Simulation summary

Calculations on rutile-type ZnF2 (at 4 GPa) with PBEsol yield a change in volume of -3.247 %.